Simulation summary

Boltzmann equation in PET-MAD, on a structure that the potential relaxed and DFT didn't predicts that MgSc2Te4 (space group Fd-3m) (temperature: 300) has a wave-like tunneling fraction of κL at 300 K from the Boltzmann transport equation with a machine learning potential of 3.93 %, a τ_4ph⁻¹/τ_tot⁻¹ for heat-carrying phonons at T = 300 K (machine-learned potential, Boltzmann equation) of 7.3 %, a Λ at κ_cum/κL = 0.5 (MLP-based phonon BTE, 300 K) of 84.9 nm, a lattice contribution to the a-axis thermal conductivity at 300 K (MLFF + BTE) of 4.19 W/(m·K), a MLIP-based phonon thermal conductivity in the b direction at 300 K from Boltzmann transport theory of 4.19 W/(m·K) and a c-axis phonon thermal conductivity κph at T = 300 K (Boltzmann transport equation, MLFF) of 4.19 W/(m·K).